Simulation summary

When Ca3Au2Sb (P-3m1, No. 164) is calculated with r²SCAN, the volume is 26 Å³/atom.

When LiMnH3 (Pmmn, No. 59) is calculated with r²SCAN, the states at the Fermi level is 0.15 per eV per atom.

When ScCu5In7 (Imm2, No. 44) is calculated with r²SCAN, the width of hyperbolic range is 0.00 eV and the mean interband ε2 from 800 to 2500 nm is 45.

We ran r²SCAN on Ca2Sn3 (Cmce, No. 64) and found that its interband ε2 (3 eV) is 15 and its interband ε2 (5 eV) is 5.4.

We ran r²SCAN on La3Ru2B2N3 (I4/mmm, No. 139) and found that its shear modulus is 66.0 GPa, its Young's modulus is 175 GPa, its Poisson ratio is 0.33, its density is 7.60 g/cm³, its hydrostatic bulk modulus is 167 GPa and its universal anisotropy index is 0.29.

When CdGaON (Pca2_1, No. 29) (at 300 K) is calculated with r²SCAN, the median free path (heat carriers) is 120 nm, the median speed (heat carriers) is 2.5 km/s and the median lifetime (heat carriers) is 46 ps.

Experimentally, AlAsO4 (trigonal, P3121) has a refractive index of 1.596 (at 589.6 nm). When aluminium arsenate (AlAsO4) (C222_1, No. 20) is calculated with HSE06+BSE, the binding energy of the lowest direct exciton is 1.788 eV and the refractive index at 589 nm with excitons is 1.616.

When SrBrCl (P2_1/m, No. 11) is calculated with r2SCAN+rVV10, the energy above hull is 62 meV/atom, the cohesive energy is 4.23 eV/atom and the density is 3.52 g/cm³.

We ran r2SCAN shifted to the HSE06 gap with spin–orbit coupling on AgMg2NpO6 (R3, No. 146) and found that its refractive index at long wavelengths is 2.47, its electronic permittivity is 6.10, its refractive index at 589 nm is 2.61, its birefringence at long wavelengths is 0.030, its birefringence at 589 nm is 0.552 and its onset of direct absorption at 1 per μm is 1.88 eV.

When Ti3V2Si3 (P6_3/mcm, No. 193) is calculated with PBEsol+DMFT at 600 K with a fixed double counting, the magnetic ions' share of the states at the poorer edge of the gap by DMFT, taken as 0 if there is no gap or a wide band sets it is 0.00 %.

We ran PBEsol on Li2SnGeSe4 (I-42m, No. 121) (remark: without LO-TO splitting) and found that its highest zone-center phonon is 381 cm-1.

When TaCo3Zn2 (Cmmm) is calculated with r²SCAN, the largest spin moment within a sphere is 1.19 μB.

When Lu3VO7 (C2/m, No. 12) (temperature: 300) is calculated with r²SCAN, the share of the heat-carrying phonons' scattering that is by four-phonon collisions at 300 K by the Boltzmann equation in r2SCAN is 11.8 % and the free path beyond which half of the heat is carried at 300 K by the Boltzmann equation in r2SCAN is 41.0 nm.

When Ag3SiP7 (P21/m) is calculated with r2SCAN shifted to the HSE06 gap, the calculated onset above band gap is 0.46 eV, the onset of direct absorption at 10 per μm is 1.93 eV, the direct absorption at 589 nm is 15 per μm and the efficiency of an ideal solar cell 0.5 μm thick by direct absorption is 22.2 %.

We ran r²SCAN on Ca3TaAs3O (Pnma) and found that its energy above hull is 0.0 meV/atom, its cohesive energy is 4.87 eV/atom, its density is 4.60 g/cm³ and its formation energy with spin-orbit coupling is -1.665 eV/atom.

We ran r2SCAN+rVV10 with HSE06 band edges on a film of tetragonal Sn(100) on trigonal Ge2Sb2Te5(0001) (remark: this method failed a lab check: a barrier's change between two metals on one substrate) and found that its electron barrier is 0.00588 eV and its hole barrier is 0.327 eV.

We ran r²SCAN on LiFeF6 (P312, No. 149) and found that its lowest optical phonon at the zone centre (negative if imaginary) is 129.5 cm⁻¹.

We ran PBEsol on NaAlS2 (P-4m2, No. 115) and found that its lowest optical phonon at the zone centre (negative if imaginary) is 98.53 cm⁻¹, its mean electronic relative permittivity is 3.998, its long-wavelength refractive index (mean over directions) is 2.000 and its birefringence (extraordinary less ordinary index) is -0.158.

We ran r²SCAN on Cu2HfGa (Fm-3m, No. 225) and found that its electrons per atom (filled shells, Cu 3d) is 9.6, its band centre from the Fermi level (filled shells, Cu 3d) is -4.13 eV, its electrons per atom (filled shells, Hf 5d) is 3.4, its band centre from the Fermi level (filled shells, Hf 5d) is -3.25 eV, its electrons per atom (filled shells, Ga 4s) is 1.1 and its band centre from the Fermi level (filled shells, Ga 4s) is -7.88 eV.

We ran r²SCAN on EuNi2Sb2 (I4/mmm) and found that its states at Fermi level with spin-orbit coupling is 0.68 per eV per atom.

When Sc6BTe5 (C2/m, No. 12) is calculated with r²SCAN, the mean Bader basin volume (Sc) is 12.3 Å³, the mean Bader basin volume (B) is 24.7 Å³ and the mean Bader basin volume (Te) is 38.2 Å³.

When SrPt2Al2 (P4/nmm, No. 129) is calculated with r²SCAN, the unscreened plasma energy of free electrons is 4.93 eV, the least unscreened plasma energy over polarisations is 3.54 eV, the lowest plasmon is 12.06 eV, the plasmonic quality −ε1/ε2 at 633 nm is 0.84, the sunlight absorbed by an opaque piece is 31 % and the daylight through a 10 nm film is 34 %.

When Ag8Te2S (C2/m) is calculated with r²SCAN, the resistivity times mean free path along worst axis is 42.7 ×10⁻¹⁶ Ω m².

When the (1 1 0) surface of Li2Mg2Ag5 (I4/mmm, No. 139) is calculated with r²SCAN, the work function is 3.9 eV.